First-principles data

Q: What does r2SCAN+rVV10 give for C12H14N4NiO6 (P-1)?
A: The elastic stiffness C44 is 11.0 GPa, the elastic stiffness C55 is 20.9 GPa, the elastic stiffness C66 is 11.6 GPa, the elastic stiffness C14 is 10.0 GPa, the elastic stiffness C15 is -16.7 GPa and the elastic stiffness C16 is -13.4 GPa.